Computed values

* Li3TlTiS4 [P-43m, no. 215], point defect S_i, in the growth that favours it most: r2SCAN+rVV10 with HSE06 band edges formation energy with Fermi level at valence band top (charge +2) -0.81 eV, formation energy with Fermi level at valence band top (charge +1) -0.26 eV, formation energy with Fermi level at valence band top (charge 0) 0.34 eV, formation energy with Fermi level at valence band top (charge -1) 3.63 eV, formation energy with Fermi level at valence band top (charge -2) 6.03 eV
* SrCaN [C2/m, no. 12]: r2SCAN+rVV10 daylight through a 10 nm film 63 %, width of hyperbolic range 0.91 eV, mean interband ε2 from 800 to 2500 nm 0.19